First-principles data

| Formula | Symmetry | Theory | Result |
|---|---|---|---|
| Ti$_3$SnN | Cmcm, no. 63 | SevenNet-0 (machine-learned potential) | volume of the unit cell (20 atoms) 305.1 Å³ |
| ε-InSe | P$\bar{6}$m2, no. 187 | r2SCAN+D4 | unit cell volume (8 atoms) 238.7 Å³ |